DFT results

Compound, Symmetry, Functional, Remark, Result
RbNpCl5, C2/c, r²SCAN+rVV10, -, unit-cell volume (Z = 4) 858.5 Å³
Na2AlGaS3Te, P1, DFT (r2SCAN), -, unit-cell volume 200.1 Å³; number of formula units Z 1
CuAgHgSnTe4, I-4, SevenNet-0 (machine-learned potential), -, volume of the conventional unit cell (Z = 2) 527.7 Å³
Ca4Al6WO16, I-43m, revPBE+D3, D3 may have made this false, volume of the unit cell (Z = 2) 827.8 Å³
ZnTiNb2O8, P2, DFT (r2SCAN), -, unit-cell volume 132.5 Å³; number of formula units Z 1
wurtzite indium antimonide, -, PET-OMat-S (machine-learned potential), -, unit-cell volume 146.1 Å³; number of formula units Z 2; volume per atom 36.52 Å³
Ge3ZnS4, R-3m, DFT-PBEsol, -, unit cell volume (hexagonal axes) 437.5 Å³; number of formula units Z 3
InB3N3P, Amm2, GFN1-xTB (tight binding), -, cell volume (16 atoms) 249.8 Å³
AlB3N4, P-4m2, DFT-PBEsol, -, volume of the unit cell (Z = 1) 55.23 Å³
CaLaNi2, Amm2, DFT (r2SCAN), -, cell volume (8 atoms) 178.6 Å³
MgZn3Se4, P-4m2, DFT (r2SCAN), -, unit-cell volume (8 atoms) 188.7 Å³; volume per atom 23.59 Å³
magnesium metagermanate, C2/m, DFT (r2SCAN), -, unit cell volume 216.7 Å³; number of atoms in the cell 20
Mn3O4(OH)4, R3m, r²SCAN+U, -, "conventional cell volume (hexagonal axes, 45 atoms) 399.1 Å³"
Nb2Co2GeSi, Pmc2_1, PET-OMat-S (machine-learned potential), -, unit cell volume 166.7 Å³; number of formula units Z 2
Ru2CoAl3, P-3m1, DFT-PBEsol, -, cell volume (Z = 1) 75.63 Å³; volume per atom 12.61 Å³
BaCu3, R-3m, DFT (r2SCAN), -, "volume of the unit cell (hexagonal axes, 12 atoms) 256.0 Å³"